crystal  symmetry  case  method  electronic heat capacity coefficient γ [mJ/(mol K²)]  experiment
L21 TiCo2Ge  -  -  PBEsol+DMFT  25.424  -
C1 Hf1 N1 Ti1  R3m  on the lattice of VTiCN  PBEsol+DMFT  2.468  -
PdNi4Cu4  I4/mmm  (100) surface, 7.6 Å film  PBEsol+DMFT  85.455  -
Cd1 In2 Ni9  P-3m1  on the lattice of Pt9CdIn2  PBEsol+DMFT  308.6  -
Mo1 Ta4  R-3m  -  PBEsol+DMFT  14.425  -
Ca1 Fe2 P1 Si1  I4mm  -  PBEsol+DMFT  13.275  -
Mo3 N4 V1  P-6m2  -  PBEsol+DMFT  12.408  -
Fe3 Ge2 Pb1  P6/mmm  -  PBEsol+DMFT  97.20  -
Hf2 Mo1  I4/mmm  -  PBEsol+DMFT  10.086  -
Fe1 Ir1 Ni1 V1  Pmmm  -1% biaxial strain in the (001) plane  PBEsol+DMFT  14.216  -
Cu3 Ni2 Ru1  Pm  -  PBEsol+DMFT  21.906  -
Au1 Ni2 Sb2 Sn2  R-3m  (10-11)-oriented surface, 3.7 Å film  PBEsol+DMFT  12.866  -
Co4 Zn1  I4/m  at 8 GPa  PBEsol+DMFT  54.80  -
Ca1 Fe1 N3  Cmcm  -  PBEsol+DMFT  10.835  -
B1 Fe6 Hf2  Fm-3m  -  PBEsol+DMFT  116.64  -
Ca1 Co2 Si2  -  (100) slab, about 10 Å thick, with Pd for the outermost Co  PBEsol+DMFT  12.120  -
infinite-layer CaCuO2  -  +1.8% shear strain between [001] and [100]  PBEsol+DMFT  3.668  -
NbVPd10  C2/m  -  PBEsol+DMFT  50.50  -
N1 O1 Ti6  R-3  -  PBEsol+DMFT  12.552  -
B1 Fe2  C2/m  -  PBEsol+DMFT  55.41  B1 Fe2 (I4/mcm): Sommerfeld coefficient 10.641 mJ/(mol K²)
Co1 Ni2 P6 Si3  C2  -  PBEsol+DMFT  19.44  -
FeAl6Ge2  P-62m  (10-10) surface, 5.8 Å film  PBEsol+DMFT  9.882  -
Al1 Ru2 W1  P4/mmm  -  PBEsol+DMFT  5.764  -
Rh3 V1  Pm-3m  +0.8% biaxial strain in the (111) plane  PBEsol+DMFT  6.584  -